At the rigid-ion Morse (force field) level, delafossite CuAlO2 (R-3m) shows a unit cell volume (hexagonal axes, 12 atoms) of 118.1 Å³ and a volume per atom of 9.840 Å³.

At the optPBE-vdW level, Hf3Mn2In (Cmmm, orthorhombic) shows a unit cell volume (12 atoms) of 214.1 Å³.

According to PET-OMAD-S (machine-learned potential), Al3Ga3P5As (P1, triclinic) has a unit cell volume of 248.2 Å³, a number of atoms in the cell of 12 and a volume per atom of 20.68 Å³.

At the r²SCAN level, strontium calcium orthosilicate (SrCaSiO4) (Pnma, orthorhombic) shows a unit cell volume of 408.0 Å³, a number of atoms in the cell of 28 and a volume per atom of 14.57 Å³.

At the PBEsol level, LiBa2CuSb2 (P-6m2) shows a unit cell volume of 176.0 Å³ and a number of atoms in the cell of 6.

At the r²SCAN level, La2Ti2O5Se2 (I4/mmm) shows a unit cell volume (22 atoms) of 376.1 Å³.

According to PBEsol, Cu2AlGaSe4 (I-4, tetragonal) has a unit cell volume of 342.9 Å³ and a number of formula units Z of 2.

According to PBEsol, LaYScBiO6 (Pm, monoclinic) has a unit cell volume (10 atoms) of 151.0 Å³.

At the SevenNet-0+D3(BJ) (machine-learned potential) level, In2S3 (Cm) shows a unit cell volume (10 atoms) of 253.9 Å³ and a volume per atom of 25.39 Å³.

According to HSE06+D3(BJ), C18H10Se2 (P21/c) has a unit cell volume of 639.9 Å³, a number of formula units Z of 2 and a volume per atom of 10.67 Å³.

At the r²SCAN level, Ba2HCl2F (P4/nmm, tetragonal) shows a unit cell volume of 280.6 Å³ and a number of formula units Z of 2.

At the SevenNet-0 (machine-learned potential) level, TiWCo9Cu (R3m, rhombohedral) shows a unit cell volume (hexagonal axes) of 420.0 Å³ and a number of atoms in the cell of 36.

According to r²SCAN, Ni2IrB (Cmcm, orthorhombic) has a unit cell volume (16 atoms) of 163.0 Å³.

At the PET-OMAD-S (machine-learned potential) level, C15 CaAl2 (Fd-3m) shows a unit cell volume (24 atoms) of 501.5 Å³.

At the r2SCAN+rVV10 level, PbBI5 (I-4) shows a unit cell volume of 538.6 Å³ and a number of formula units Z of 2.

According to BEEF-vdW, GaAl3N3P (Amm2, orthorhombic) has a unit cell volume (Z = 2) of 209.3 Å³ and a volume per atom of 13.08 Å³.

According to PBE+U, FeAs2F12 (I-42d, tetragonal) has a unit cell volume (Z = 4) of 891.6 Å³.

At the HSE06 level, SrPt4As6 (R-3) shows a unit cell volume (hexagonal axes) of 647.1 Å³, a number of formula units Z of 3 and a volume per atom of 19.61 Å³.

At the r2SCAN+rVV10 level, KLiCdTe2 (I-4m2, tetragonal) shows a unit cell volume (Z = 2) of 306.4 Å³.

According to r2SCAN+rVV10, NbSn4S8Se2 (P3m1, trigonal) has a unit cell volume (15 atoms) of 343.6 Å³.

At the r²SCAN level, ZrOsAs (Pnma, orthorhombic) shows a unit cell volume of 199.2 Å³, a number of formula units Z of 4 and a volume per atom of 16.60 Å³.

According to HSE06, CdHg2Zn2Te5 (R3m, rhombohedral) has a unit cell volume (hexagonal axes, 30 atoms) of 982.6 Å³.

According to Stillinger-Weber (force field), Cd2SeTe (P3m1, trigonal) has a unit cell volume of 122.9 Å³ and a number of formula units Z of 1.

According to B3PW91, lutetium sesquiselenide (Lu2Se3) (R-3c, rhombohedral) has a unit cell volume (hexagonal axes, 30 atoms) of 825.7 Å³.